First-principles data

Task: estimate the r²SCAN result for orthorhombic Ca2MnCrN4 (Pmmn, No. 59) (remark: elastically unstable).
Answer: elastic modulus c11 201 GPa, elastic modulus c12 54.3 GPa, elastic modulus c13 55.0 GPa, elastic modulus c22 220 GPa, elastic modulus c23 96.7 GPa and elastic modulus c33 207 GPa

Q: What does r2SCAN+rVV10 give for hexagonal W3Se4S2 (P-6m2, No. 187) (remark: has imaginary modes)?
A: The min. phonon freq. (imag. as negative) is -9 cm-1, the upper limit of the phonon spectrum is 426 cm-1 and the zone-center wavenumber νLO of the highest longitudinal mode is 426 cm-1.

Task: estimate the r²SCAN result for Zr2NiGeSi (C2/m).
Answer: R at λ = 450 nm 46 %, R at λ = 550 nm 47 %, R at λ = 633 nm 51 % and R at λ = 650 nm 51 %

Q: What does r2SCAN shifted to the HSE06 gap give for K4Ge9O20 (I41/a)?
A: The direct absorption onset at α = 1 μm⁻¹ is 5.48 eV, the theoretical absorption threshold measured from the band-gap energy is 0.31 eV, the direct absorption onset at α = 10 μm⁻¹ is 6.26 eV, the coefficient of direct absorption for 589 nm light is 0.00 per μm and the theoretical maximum power conversion efficiency of a 0.5 μm thick solar cell from direct absorption is 0.0 %.

Q: What does r2SCAN+rVV10 give for BiClTe on GaSe?
A: The Eb is 11.46 meV/Å² and the interlayer spacing is 3.712 Å.

Q: What does HSE06 give for the point defect Ta_Ga in melt-quenched amorphous O60Ga40 (remark: this method failed its lab check; a learned potential made the glass; often metastable)?
A: The standard deviation of the thermodynamic transition level ε(+2/+1) with respect to the VBM, over sites is 0.17 eV, the standard deviation of the thermodynamic transition level ε(+1/0) with respect to the VBM, over sites is 0.25 eV and the standard deviation of the thermodynamic transition level ε(+2/0) with respect to the VBM, over sites is 0.08 eV.

Task: estimate the r²SCAN result for orthorhombic YIr2Si4 (Pnma, No. 62).
Answer: mean imaginary part of the interband dielectric function from 800 to 2500 nm 20

Task: estimate the r2SCAN+rVV10 result for cubic Cs4CaSn3Cl12 (Im-3m, No. 229).
Answer: formation energy relative to the convex hull 30 meV atom⁻¹, cohesive energy of the solid 3.51 eV per atom, density ρ 3.39 g/cm3 and formation energy with SOC -1.931 eV per atom

Q: What does r²SCAN give for the point defect Sc_Sr[0] (site 1 of 2) in trigonal Sr3ScTa2O9 (P-3m1, No. 164) (30 atoms per supercell)?
A: The avg. 1NN radial relaxation around the defect (+ outward, − inward) is -0.030 Å and the largest displacement of a host atom is 0.061 Å.

Q: What does r²SCAN give for hexagonal Co2Ta9S6 (P-62m, No. 189)?
A: The bulk elastic modulus is 138 GPa.

Task: estimate the r2SCAN+rVV10 result for rhombohedral Sr3WO6 (R-3, No. 148).
Answer: ΔHf -3.02 eV per atom

Task: estimate the a learned potential result for melt-quenched amorphous Si0.51Al0.49O1.25N0.33.
Answer: density ρ 2.712 g/cm3, number density 80.852 atoms/nm³ and mean cation coordination number 4.147

Task: estimate the r²SCAN result for monoclinic Mg2SnTa2O8 (C2/c, No. 15).
Answer: E(VB) − E(VB−1) 0.18 eV

Task: estimate the r²SCAN result for orthorhombic PdIrVS4 (Imma, No. 74).
Answer: N_4d(EF) of Pd in states/(eV·Pd atom) 0.75, N_5d(EF) of Ir in states/(eV·Ir atom) 0.43, N_3d(EF) of V in states/(eV·V atom) 0.86 and N_3p(EF) of S in states/(eV·S atom) 0.36

Task: estimate the r²SCAN result for rhombohedral TiMoC2 (R3m, No. 160).
Answer: mean vibrational wavenumber of the Ti sublattice 313 cm-1, mean vibrational wavenumber of the Mo sublattice 268 cm-1 and mean vibrational wavenumber of the C sublattice 613 cm-1

Task: estimate the PET-MAD-S 1.6 (machine-learned potential) result for tetragonal ordered Ba2.5Sr0.5LaSn4 (I4/mmm, No. 139).
Answer: atomic volume 35.7 Å^3/atom

Q: What does r²SCAN give for orthorhombic Mg3In4 (Cmmm, No. 65)?
A: The interband ε2 at 0.5 eV is 119, the interband ε2 at 0.75 eV is 63, the interband ε2 at 1 eV is 43, the interband ε2 at 1.25 eV is 33, the interband ε2 at 1.5 eV is 34 and the interband ε2 at 2 eV is 21.

Q: What does r²SCAN give for YPd7Si2 (I4/mmm)?
A: The minimum Pd–Si interatomic distance is 2.42 Å and the minimum Y–Pd interatomic distance is 2.83 Å.

Q: What does r2SCAN, against HSE06's band edges give for the point defect H_i in monoclinic ordered AgAl5Se0.4S7.6 (C2, No. 5)?
A: The EC − ED is 0.95 eV, the energy of the defect's acceptor level (E_VBM = 0) is 1.20 eV, the deepest defect transition level, from the nearer of the VBM and CBM is 0.95 eV and the formation energy of interstitial H⁺ with the Fermi level at the valence band maximum is 0.81 eV.

Q: What does r2SCAN + SOC give for hexagonal LaPdP (P6_3/mmc, No. 194) (remark: The undoped crystal's own electrons and holes change the coefficient by 10 μV/K or more up to 10²⁰ per cm³ at 300 K, up to 10²¹ at 600 K and up to 10²¹ at 900 K, and the second set's often at heavier doping and lower temperature too. Those values, of which some even have their sign reversed, hang on the overlap, and on giving electrons and holes the same relaxation time. r2SCAN can close a real gap. HSE06 gives these bands no gap)?
A: The undoped thermopower at 300 K with ∇T along a is -4 uV/K, the undoped thermopower at 600 K with ∇T along a is -3 uV/K, the Seebeck tensor component Scc at 300 K without doping is -7 uV/K, the Seebeck tensor component Scc at 600 K without doping is -38 uV/K and the Seebeck tensor component Scc at 900 K without doping is -84 uV/K.

Task: estimate the WC result for MgSc2CSb (P4/mmm).
Answer: density of electronic states g(E) within roughly 0.4 eV on either side of the Fermi level 0.480 states/eV per atom

Task: estimate the r²SCAN result for orthorhombic ordered Mn2FeSi2.5Ge0.5 (Imm2, No. 44).
Answer: density of electronic states g(E) within roughly 0.4 eV on either side of the Fermi level 0.345 states/eV per atom, spin polarization P close to the Fermi level -31.86 %, highest Gamma-point phonon wavenumber of the calculated cell 433.2 cm-1, maximum local spin moment 2.202 μ_B and alloy formation enthalpy from the Cmmm parent compounds Mn2FeGe3 and Mn2FeSi3 12.23 meV atom⁻¹

Q: What does r²SCAN give for a (10-10)-oriented hexagonal CeMgGa surface (P-62m, No. 189) (terminated by Ce over Ga)?
A: The magnetization integrated within the sphere around each topmost Ce atom is 1.18 μ_B.

Q: What does r²SCAN give for trigonal CaZnTeS (P3m1, No. 156)?
A: The max. principal κL (300 K, BTE, r2SCAN) is 3.17 W m-1 K-1.